formula	space group	functional	cell volume [Å³]	number of atoms in the cell
double perovskite La2NiRuO6	-	r2SCAN meta-GGA	245.2	20
hexagonal silica	P6_222	r2SCAN meta-GGA	123.0	9